DFT results

Calculations on Ti2MnPt in P4/mmm with r2SCAN yield an electric field gradient Vzz at Ti of 0.76 ×10²¹ V/m², an asymmetry parameter η of the Ti EFG tensor of 0.00, a Ti quadrupolar coupling magnitude of 4.56 MHz, a maximum titanium nuclear quadrupole resonance (NQR) frequency of 0.977 MHz, an electric field gradient Vzz at Mn of 1.50 ×10²¹ V/m² and an asymmetry parameter η of the Mn EFG tensor of 0.00.
With r2SCAN, we obtain for Sc2AgC in R-3m, No. 166 an electric field gradient Vzz at C of 0.59 ×10²¹ V/m² and an asymmetry parameter η of the C EFG tensor of 0.00.
With r2SCAN, we obtain for CuCdF5 in P-1, No. 2 an electric field gradient Vzz at Cd of -6.43 ×10²¹ V/m² and an asymmetry parameter η of the Cd EFG tensor of 0.78.
Calculations on MgBe2F6 in C2/c, No. 15 with r2SCAN yield an electric field gradient Vzz at Mg of 0.54 ×10²¹ V/m², an asymmetry parameter η of the Mg EFG tensor of 0.87, a Mg quadrupolar coupling magnitude of 2.60 MHz, a maximum magnesium nuclear quadrupole resonance (NQR) frequency of 0.704 MHz, an electric field gradient Vzz at Be of 0.22 ×10²¹ V/m² and an asymmetry parameter η of the Be EFG tensor of 0.84.
With r2SCAN, we obtain for NdPdAs in P63/mmc, No. 194 an electric field gradient Vzz at As of -6.89 ×10²¹ V/m², an asymmetry parameter η of the As EFG tensor of 0.00, an As quadrupolar coupling magnitude of 51.8 MHz and a maximum arsenic nuclear quadrupole resonance (NQR) frequency of 25.9 MHz.
Calculations on C13H12Cl2N4OPb in P-1 with r2SCAN+rVV10 yield an electric field gradient Vzz at Pb of 6.57 ×10²¹ V/m², an asymmetry parameter η of the Pb EFG tensor of 0.38, an electric field gradient Vzz at O of -14.7 ×10²¹ V/m², an asymmetry parameter η of the O EFG tensor of 0.32, an O quadrupolar coupling magnitude of 9.11 MHz and a maximum oxygen nuclear quadrupole resonance (NQR) frequency of 2.68 MHz.
Calculations on CaMn4Sn6 in I-42m, No. 121 with r2SCAN yield an electric field gradient Vzz at Ca of 1.63 ×10²¹ V/m², an asymmetry parameter η of the Ca EFG tensor of 0.43, a Ca quadrupolar coupling magnitude of 1.61 MHz, a maximum calcium nuclear quadrupole resonance (NQR) frequency of 0.338 MHz, an electric field gradient Vzz at Mn of -5.11 ×10²¹ V/m² and an asymmetry parameter η of the Mn EFG tensor of 0.94.
Calculations on ordered Rb0.2K0.8Cl in C2/m, No. 12 with r2SCAN+rVV10 yield an electric field gradient Vzz at Rb of 1.06 ×10²¹ V/m², an asymmetry parameter η of the Rb EFG tensor of 0.41, a Rb quadrupolar coupling magnitude of 3.43 MHz and a maximum rubidium nuclear quadrupole resonance (NQR) frequency of 1.76 MHz.
Calculations on PdPt4Ag4 in I4/mmm, No. 139 with r2SCAN yield an electric field gradient Vzz at Pd of -1.57 ×10²¹ V/m², an asymmetry parameter η of the Pd EFG tensor of 0.00, a Pd quadrupolar coupling magnitude of 25.1 MHz, a maximum palladium nuclear quadrupole resonance (NQR) frequency of 7.52 MHz, an electric field gradient Vzz at Ag of 1.52 ×10²¹ V/m² and an asymmetry parameter η of the Ag EFG tensor of 0.75.
Calculations on CaAu2In5 in Immm with r2SCAN yield an electric field gradient Vzz at Ca of 3.22 ×10²¹ V/m², an asymmetry parameter η of the Ca EFG tensor of 0.02, a Ca quadrupolar coupling magnitude of 3.18 MHz and a maximum calcium nuclear quadrupole resonance (NQR) frequency of 0.681 MHz.
Calculations on Y2Cu2Ga in C2/c with r2SCAN yield an electric field gradient Vzz at Y of 5.29 ×10²¹ V/m², an asymmetry parameter η of the Y EFG tensor of 0.59, an electric field gradient Vzz at Cu of 4.60 ×10²¹ V/m², an asymmetry parameter η of the Cu EFG tensor of 0.20, a Cu quadrupolar coupling magnitude of 24.5 MHz and a maximum copper nuclear quadrupole resonance (NQR) frequency of 12.3 MHz.
Calculations on YV2Co2 in I4/mmm with r2SCAN yield an electric field gradient Vzz at Y of 2.46 ×10²¹ V/m², an asymmetry parameter η of the Y EFG tensor of 0.00, an electric field gradient Vzz at V of 3.42 ×10²¹ V/m², an asymmetry parameter η of the V EFG tensor of 0.00, a V quadrupolar coupling magnitude of 4.30 MHz and a maximum vanadium nuclear quadrupole resonance (NQR) frequency of 0.921 MHz.